First-principles data

| Crystal | Symmetry | Functional | Result |
|---|---|---|---|
| Pd5InAs | P4/mmm | r2SCAN | unit cell volume (7 atoms) 113.1 Å³ |
| NbRh3 | Pm-3m | HSE06+D3 | unit cell volume 54.80 Å³; number of formula units Z 1; volume per atom 13.70 Å³ |
| MgZr3Ir2NiZn2 | Amm2 | HSE03+SOC | unit cell volume (18 atoms) 307.3 Å³ |
| Fe3Ni5 | P2/m | r2SCAN | unit cell volume 88.29 Å³; number of formula units Z 1; volume per atom 11.04 Å³ |
| RaPdCl6 | R-3m | LAK | unit cell volume (hexagonal axes, Z = 3) 642.3 Å³ |
| Pt3Ga | I4/mmm | r2SCAN | unit cell volume (8 atoms) 120.6 Å³ |
| CsRbCl2 | P4/mmm | SevenNet-l3i5+D3(BJ) (machine-learned potential) | unit cell volume (4 atoms) 132.4 Å³ |
| Sr2PbF6 | Immm | PBEsol | unit cell volume (Z = 2) 293.6 Å³; volume per atom 16.31 Å³ |
| Ba3In2Ge4 | C2/m | PBEsol | unit cell volume 505.7 Å³; number of atoms in the cell 18; volume per atom 28.09 Å³ |
| InSb2Se | R3m | rVV10 | unit cell volume (hexagonal axes, 12 atoms) 363.2 Å³ |
| Nb5Mo | P4/mmm | r2SCAN | unit cell volume (Z = 1) 105.3 Å³ |
| chromium gallium carbide | P63/mmc | SCAN | unit cell volume 93.92 Å³; number of formula units Z 2; volume per atom 11.74 Å³ |